DFT results

At the r²SCAN level, Cu₇Pd₅ (space group C2/m) shows an interband ε2 (3 eV) of 10 and an interband ε2 (5 eV) of 6.0.